First-principles data

Calculations on RuNiZr2Sb2 (space group No. 122) with r2SCAN + SOC (remark: The undoped crystal's own electrons and holes change the coefficient by 10 μV/K or more up to 10¹⁸ per cm³ at 600 K and up to 10¹⁹ at 900 K, and the second set's often at heavier doping and lower temperature too. Those values, of which some even have their sign reversed, hang on the gap, and on giving electrons and holes the same relaxation time. HSE06 gives these bands a gap of 0.83 eV) yield an intrinsic a-axis conductivity normalised by the relaxation time τ at 300 K of 8.8e-06 ×10¹⁸ per Ω m s, an intrinsic a-axis conductivity normalised by the relaxation time τ at 600 K of 0.014 ×10¹⁸ per Ω m s, an intrinsic a-axis conductivity normalised by the relaxation time τ at 900 K of 0.24 ×10¹⁸ per Ω m s, an intrinsic σ/τ along c at 300 K of 6.8e-06 ×10¹⁸ per Ω m s, an intrinsic σ/τ along c at 600 K of 0.0086 ×10¹⁸ per Ω m s and an intrinsic σ/τ along c at 900 K of 0.13 ×10¹⁸ per Ω m s. With r2SCAN+rVV10, we obtain for Al6Ga3Sb5As4 (space group No. 44) a volume of 25.9 Å³ per atom. With r2SCAN with HSE06 band edges, we obtain for H at an interstitial site (H_i) in CaCN2 (space group No. 166) (optimal growth conditions for forming the defect) a ΔEf(q = +1) with the Fermi energy at the VBM of -0.18 eV, a ΔEf(q = 0) with the Fermi energy at the VBM of 2.99 eV and a ΔEf(q = -1) with the Fermi energy at the VBM of 5.10 eV. With DFT-PBEsol, we obtain for Zr2HfC2 (space group No. 12) an average surface energy of the equilibrium crystal shape of 2.14 J/m2, a surface area fraction of the dominant form on the equilibrium crystal shape of 51.5 %, an ECS flatness of 1.03, an elongation of the equilibrium crystal shape of 1.05, a particle sphericity from the Wulff construction of 0.87 and a formation energy ΔEf for a 5 nm crystallite of -0.563 eV atom⁻¹. With DFT-r2SCAN, we obtain for Cr3Rh4Ge (space group I4/mmm) an avg. Bader charge (Cr) of 0.89 e, an avg. Bader charge (Rh) of -0.72 e and an avg. Bader charge (Ge) of 0.18 e. Calculations on P63mc CdSe(10-10) on P42/mnm SnO2(110) with r2SCAN+rVV10 yield a W_sep of 1.19 J/m2, a minimum atom–atom distance between film and substrate of 2.18 angstrom and an interfacial dipole of -0.909 eV. Calculations on ZrGaInBr6 (space group No. 163) with r2SCAN+rVV10 shifted to the HSE06 gap yield a refractive index for 589 nm light polarised normal to the c axis of 2.74 and a real part of the refractive index for E ∥ c at 589 nm of 2.36. With r2SCAN with the coupling to phonons, we obtain for Ni2AcGe (space group No. 166) a r2SCAN Sommerfeld coefficient of 7.30 mJ/(mol K²). With r2SCAN+rVV10 shifted to the HSE06 gap, we obtain for TlKBr4 (space group No. 52) a n∞ of 1.94, an ε_inf of 3.77, a refractive index at 589 nm of 2.06, a long-wavelength birefringence of 0.012, a birefringence (λ = 589 nm) of 0.039 and a νd of 8.2. With MACE-MPA-0+D3(BJ) (machine-learned potential), we obtain for Pb2GaNbO6 (space group I4/m) a formation energy per atom of -2.02 eV atom⁻¹. With r2SCAN+rVV10, we obtain for ScLa3S6 (space group No. 148) a minimum Sc–S interatomic distance of 2.57 angstrom and a minimum La–S interatomic distance of 2.85 angstrom. Calculations on InMgAg2Se4 (space group No. 82) with r2SCAN+rVV10 yield an Ag 4d projected DOS at the Fermi level (states/eV per Ag atom) of 0.70, an In 5s projected DOS at the Fermi level (states/eV per In atom) of 0.010, an In 5p projected DOS at the Fermi level (states/eV per In atom) of 0.057 and a Se 4p projected DOS at the Fermi level (states/eV per Se atom) of 1.15. Calculations on Ag3Ca3As2Sb (space group No. 189) with DFT-PBEsol yield a lowest optical phonon frequency at Γ (imaginary shown as negative) of 64.32 cm-1. With r2SCAN with HSE06 band edges, we obtain for a substitutional S impurity at the P site (SP) in Sn2Ag3Si3P6 (space group No. 217) (optimal growth conditions for forming the defect) a ΔEf(q = +1) with the Fermi energy at the VBM of 1.08 eV, a ΔEf(q = 0) with the Fermi energy at the VBM of 1.39 eV and a ΔEf(q = -1) with the Fermi energy at the VBM of 1.88 eV. Calculations on interstitial S (S_i) in cinnabar (HgS) (space group No. 154) with r2SCAN+rVV10 with HSE06 band edges (remark: further charges may be stable) yield a no-phonon line energy for electron trapping by the defect in charge state +2 of 1.45 eV and an E_rel (e⁻ capture at q = +2) of 1.04 eV. Calculations on Au3Pd3Fe2 (space group No. 47) with DFT-r2SCAN yield a principal EFG component Vzz at the Fe site of 9.85 ×10²¹ V/m² and an asymmetry parameter η of the Fe EFG tensor of 0.18. With r2SCAN+rVV10, we obtain for CaInSnBi (space group Pmmm) an ωp of 6.99 eV, an rms electron group velocity at EF of 10.7 ×10⁵ m/s, a ρ·λ of 11.5 ×10⁻¹⁶ Ω m², a smallest principal plasma frequency of 5.93 eV, a maximum plasma energy ħω_p of 7.69 eV and a best-axis ρλ of 10.2 ×10⁻¹⁶ Ω m². Calculations on a substitutional F impurity at the O site (F_O) in VZnAgO4 (space group No. 82) (equilibrated with the crystal's decomposition phases) with r2SCAN with HSE06 band edges yield a ΔEf(q = 0) with the Fermi energy at the VBM of 2.01 eV and a ΔEf(q = -1) with the Fermi energy at the VBM of 5.58 eV. Calculations on Se(10-10) with a SrSb2O6(10-12) overlayer with r2SCAN+rVV10 yield a W_sep of 0.48 J/m2, a minimum atom–atom distance between film and substrate of 1.67 angstrom and an interfacial dipole of 0.83 eV. With DFT-r2SCAN, we obtain for Au4LaCa2Ba (space group No. 166) a luminous transmittance T_lum for a 10 nm thin film of 62 %, a width of the hyperbolic region of 0.00 eV and an average imaginary part of the interband relative permittivity (800–2500 nm) of 27. Calculations on Cu4PdTi (space group No. 216) with DFT-r2SCAN yield a Ti 3d projected DOS at the Fermi level (states/eV per Ti atom) of 0.63, a Pd 4d projected DOS at the Fermi level (states/eV per Pd atom) of 0.092 and a Cu 3d projected DOS at the Fermi level (states/eV per Cu atom) of 0.12. Calculations on CrLuO4 (space group No. 98) with r2SCAN+U yield an energy above the convex hull of 0.0 meV atom⁻¹ and a D_calc of 6.39 g/cm3. With r2SCAN+U, we obtain for MnWO4 (space group P2/c) an αa (300 K) of 9.2 ppm/K, an axial thermal expansivity (1/b)(db/dT) at 300 K of 8.1 ppm/K and a lattice thermal expansion coefficient (1/c)(dc/dT) at 300 K of 6.1 ppm/K. When MnWO4 (P2/c) is measured, the linear thermal expansion coefficient is 7.7 10⁻⁶/K. With r2SCAN+SOC, we obtain for Ga3In3PSb5 (space group No. 8) a formation energy per atom of -0.25 eV atom⁻¹. Calculations on kröhnkite-type Na2Cd(SO4)2·2H2O with DFT-r2SCAN yield an energy offset between the first and second valence bands of 0.00 eV. Calculations on La2YSn2 (space group P4/mbm) with DFT-r2SCAN yield a N(EF) with SOC of 0.62 per eV per atom. With DFT-r2SCAN, we obtain for the (100) surface of Cu2SnSeS2 (space group Cmc21) (ending in CuS over SnSe) a scalar surface stress ½ Tr f (positive if tensile) of -0.5 N/m. Calculations on UAc2As2N2 (space group No. 12) with DFT-r2SCAN yield a volume of 23.3 Å³ per atom. Calculations on CaSO3 (space group No. 11) with DFT-HSE06 yield a theoretical VBM–CBM gap of 5.81 eV. With DFT-r2SCAN, we obtain for La2Cu3Si5 (space group Ibam) an optical reflectivity R at 450 nm of 55 %, an optical reflectivity R at 550 nm of 57 %, an optical reflectivity R at 633 nm of 58 % and an optical reflectivity R at 650 nm of 58 %. With r2SCAN+rVV10, we obtain for C16H17N3O3 (space group No. 2) an occupation n_2p per C atom of 2.9, a barycentre of the filled part of the C 2p band referenced to the valence band edge Ev of -4.34 eV, an occupation n_1s per H atom of 0.7, a barycentre of the filled part of the H 1s band referenced to the valence band edge Ev of -5.20 eV, an occupation n_2p per O atom of 4.4 and a barycentre of the filled part of the O 2p band referenced to the valence band edge Ev of -3.45 eV. With DFT-r2SCAN, we obtain for ZnCu2Zr3 (space group No. 123) a 400–700 nm absorption cross section per volume of a sphere in water in the small-particle limit of 18 μm²/μm³ and a 700–1350 nm absorption cross section per volume of a sphere in water in the small-particle limit of 5.6 μm²/μm³.